At the r²SCAN level, Ni4InSn6 in I-42m shows an imaginary dielectric function ε$_2$ (interband only) at 0.5 eV of 167, an imaginary dielectric function ε$_2$ (interband only) at 0.75 eV of 74, an imaginary dielectric function ε$_2$ (interband only) at 1 eV of 38, an imaginary dielectric function ε$_2$ (interband only) at 1.25 eV of 23, an imaginary dielectric function ε$_2$ (interband only) at 1.5 eV of 19 and an imaginary dielectric function ε$_2$ (interband only) at 2 eV of 19.
At the r²SCAN level, KPb$_2$ in P6$_3$/mmc, hexagonal shows an imaginary dielectric function ε$_2$ (interband only) at 3 eV of 7.6 and an imaginary dielectric function ε$_2$ (interband only) at 5 eV of 3.9.
According to r²SCAN, ScAgAs$_2$ in P4/nmm, tetragonal has an imaginary dielectric function ε$_2$ (interband only) at 0.5 eV of 38, an imaginary dielectric function ε$_2$ (interband only) at 0.75 eV of 22, an imaginary dielectric function ε$_2$ (interband only) at 1 eV of 17, an imaginary dielectric function ε$_2$ (interband only) at 1.25 eV of 16, an imaginary dielectric function ε$_2$ (interband only) at 1.5 eV of 18 and an imaginary dielectric function ε$_2$ (interband only) at 2 eV of 21.
At the r²SCAN level, Rh$_2$IrAl in I4/mmm, tetragonal shows an imaginary dielectric function ε$_2$ (interband only) at 0.5 eV of 63, an imaginary dielectric function ε$_2$ (interband only) at 0.75 eV of 62, an imaginary dielectric function ε$_2$ (interband only) at 1 eV of 50, an imaginary dielectric function ε$_2$ (interband only) at 1.25 eV of 47, an imaginary dielectric function ε$_2$ (interband only) at 1.5 eV of 41 and an imaginary dielectric function ε$_2$ (interband only) at 2 eV of 36.